Calculated properties

La4P3S (Cmmm) by r²SCAN+rVV10 -> DOS-weighted average of E − E_F over occupied S 3p states -4.18 eV
Sb5 Sm3 Ti1 (P6_3/mcm) by r²SCAN+rVV10 -> mean Bader effective charge Q_B of Sm 1.50 e, mean Bader effective charge Q_B of Ti 1.22 e, mean Bader effective charge Q_B of Sb -1.15 e
B2PAs (I-42d), -4.5% uniaxial strain along [110], other dimensions held by PBEsol -> lowest optical phonon frequency at Γ (imaginary shown as negative) 211.4 cm-1
kesterite copper zinc germanium sulfide (I-4) by HSE06 -> high-frequency dielectric constant ε_∞ 6.47, lowest zone-center optical phonon frequency 77 cm-1, ω_max(Γ) with LO–TO splitting 406 cm-1 [measured: Cu2ZnGeS4 (phase not stated): electronic permittivity = 6.3 (Sellmeier extrapolation to infinite wavelength, spectroscopic ellipsometry)]
Li2HgPdF8 (Cmmm) by r2SCAN -> energy above the ground-state hull 49 meV/atom, E_coh per atom 3.30 eV atom⁻¹, density 5.27 g/cc, E_form (SOC) -2.074 eV atom⁻¹
Mg1 Mn1 O6 Ti2 (R3), 600 K by r²SCAN+U -> phononic part of the thermal conductivity 4.2 W/m-K, k_L (no isotope scattering) 4.3 W/m-K, lattice thermal conductivity including grain-boundary scattering (100 nm grains) 3.4 W/m-K, lattice thermal diffusivity α_L 1.2 mm²/s, ρc_v 3.62 MJ/(m³ K), specific-heat-weighted anharmonic phonon linewidth in percent of frequency 5.0
Ho(OH)3 (P63/m) by r²SCAN shifted to the HSE06 gap -> long-wavelength limit of the optical refractive index n_∞ 1.74, high-frequency dielectric constant ε_∞ 3.01, RI at 589 nm 1.75, Δn(λ → ∞) 0.020, 589 nm birefringence 0.023, V-number 62
As1 I6 Mg1 Na1 (P312) by PBEsol -> elastic stiffness c33 20.11 GPa, elastic stiffness c44 4.91 GPa, ν_VRH 0.309, longitudinal wave speed c_L in a polycrystal 2.372 km/s, transverse sound velocity v_t of the polycrystalline aggregate 1.246 km/s, elastic Debye temperature θ_D 125.8 K
Al2 Na1 O12 P3 Rb2 (P2_1/c) by r2SCAN -> occupation n_4p per Rb atom 6.0, VBM-referenced center of mass of the occupied Rb 4p partial DOS -8.59 eV, occupation n_3p per Al atom 0.7, VBM-referenced center of mass of the occupied Al 3p partial DOS -5.22 eV, occupation n_3p per P atom 1.1, VBM-referenced center of mass of the occupied P 3p partial DOS -5.20 eV
Li2 Na1 Np3 S6 (C2/m) by r2SCAN -> effective density of states in the valence band at 300 K 4.5e+19 cm⁻³, ΔE to next VB (same spin) 0.04 eV, absolute VBM↑–VBM↓ separation 2.45 eV
NaTiSi2O6 (P-1) by r²SCAN+U -> elastic stiffness C44 46.3 GPa, elastic stiffness C55 63.4 GPa, elastic stiffness C66 63.2 GPa, elastic stiffness C14 4.7 GPa, elastic stiffness C15 -32.3 GPa, elastic stiffness C16 -26.9 GPa
Au1 La1 Mg2 Pt1 (I4mm) by r2SCAN -> N(E_F) 0.57 per eV per atom
Al2 Ca2 Zn5 (P4/mmm), lattice parameters set to Ca2Ag5Al2 values by rSCAN (remark: doubtful) -> average DOS within approximately ±0.2 eV of the Fermi level 0.384 states/eV per atom
Ba2 Ge1 S10 Sb4 (P4_2/mbc), As-on-Ge substitution by HSE06 -> (−1/+1) defect level above the top of the valence band 1.28 eV, (−1/+1) defect level below the bottom of the conduction band 0.58 eV
V2C(010)/fcc Co(111) interface by r²SCAN+rVV10 -> ideal work of separation 4.73 J/m², shortest interatomic distance across the interface 1.99 Å, Φ(V2C) − Φ(Co) -1.47 eV
Ba1 Pt1 Si1 (P2_13) by r2SCAN -> ΔE_f -1.1 eV atom⁻¹